r2SCAN+rVV10 run on RhCo2Al3 (space group P4/mmm) finished: magnetic moment = 0.09 μB/atom
r2SCAN+rVV10 run on Tl3Ce2USe6 (space group C2/m) finished: magnetic moment = 0.00 μB/atom
r2SCAN run on Sc2CrInC (space group P4/mmm) finished: magnetic moment = 0.00 μB/atom
r2SCAN run on MnRhZnGa (space group F-43m) finished: magnetic moment = 0.94 μB/atom
r2SCAN run on La3Cu2AmO8 (space group P4mm) finished: magnetic moment = 0.39 μB/atom
r2SCAN+rVV10 run on Fe12As5 (space group R32) (remark: the magnetic order is undecided) finished: magnetic moment = 1.68 μB/atom
r2SCAN+U run on NiBF6 (space group P-1) (remark: the magnetic order is undecided) finished: magnetic moment = 0.12 μB/atom
r2SCAN+rVV10 run on Cu2ZnHfTe4 (space group P-42m) finished: magnetic moment = 0.00 μB/atom
r2SCAN run on Sm2HfN3 (space group C2/m) (remark: 4f moments left out) finished: magnetic moment = 0.00 μB/atom
PBEsol run on La2FeAlO6 (space group I4/m), +3% biaxial strain in the (001) plane (remark: not the ground state; doubtful: two programs disagree under PBEsol) finished: magnetic moment = 0.50 μB/atom
r2SCAN run on ScNi3As2 (space group C2/m) finished: magnetic moment = 0.00 μB/atom
optB86b-vdW run on Mn2FeCoC4 (space group I-4) finished: magnetic moment = 0.12 μB/atom
r2SCAN+U run on Sr2MnTaO6 (space group C2/m) finished: magnetic moment = 0.00 μB/atom
r2SCAN+U run on Ba2Cr7O14 (space group R-3m) finished: magnetic moment = 0.78 μB/atom
r2SCAN+rVV10 run on In8Se (space group I4/mmm) finished: magnetic moment = 0.00 μB/atom
HSE06 run on RbAgFeF6 (space group I-4m2) finished: magnetic moment = 0.00 μB/atom